When ZnIr2Mo in Cmmm is calculated with hybrid DFT (HSE06), the unit cell volume (8 atoms) is 112.9 Å³.
When Ni2RhGa in I-4m2 is calculated with DFT (r2SCAN), the cell volume V (8 atoms) is 97.20 Å³ and the volume per atom is 12.15 Å³.
We ran r2SCAN+D3(BJ)-ATM on CsIBr6 in R-3m and found that its volume of the unit cell (hexagonal axes) is 882.1 Å³ and its number of formula units Z is 3.
When MnCdSn2O6 in R3 is calculated with MACE-MPA-0 (machine-learned potential), the unit cell volume (hexagonal axes) is 389.8 Å³, the number of formula units Z is 3 and the volume per atom is 12.99 Å³.
When L10 AuCu in P4/mmm is calculated with MS2, the cell volume V is 28.55 Å³ and the number of atoms in the cell is 2.
When U2TiO6 in Ccce is calculated with DFT (r2SCAN), the cell volume V is 457.9 Å³ and the number of formula units Z is 4.
When TiHf3Se5Te3 in P3m1 is calculated with r2SCAN+rVV10, the volume of the conventional unit cell (12 atoms) is 316.8 Å³.
We ran DFT (PBE) on Ru4ReNb5 in R-3m and found that its unit cell volume (hexagonal axes, Z = 3) is 483.6 Å³.
When VLi2F6 in Pnma is calculated with r2SCAN+rVV10, the cell volume is 382.3 Å³ and the number of formula units Z is 4.
When TmLiO2 in I4_1/amd is calculated with DFT (r2SCAN), the unit cell volume is 192.2 Å³, the number of formula units Z is 4 and the volume per atom is 12.01 Å³.
When GaNbSc in P4/nmm is calculated with DFT (r2SCAN), the cell volume V is 116.2 Å³ and the number of atoms in the cell is 6.
When Ga3AlAs2PSb in Pm is calculated with PW91, the volume of the conventional unit cell is 194.8 Å³, the number of atoms in the cell is 8 and the volume per atom is 24.35 Å³.
When Mo4W5Cr3V2Ta2 in I-42m is calculated with DFT (r2SCAN), the conventional cell volume is 478.0 Å³ and the number of formula units Z is 2.
We ran hybrid DFT (HSE06) on Cu2CdVS2Se2 in Fmm2 and found that its volume of the conventional unit cell is 688.8 Å³, its number of formula units Z is 4 and its volume per atom is 21.53 Å³.
We ran PBE+U on VCsF5 in Pmc2_1 and found that its cell volume is 529.2 Å³ and its number of atoms in the cell is 28.
When AlGa2Pt4Sr in R-3m is calculated with DFT (r2SCAN), the volume of the unit cell (hexagonal axes) is 437.3 Å³ and the number of formula units Z is 3.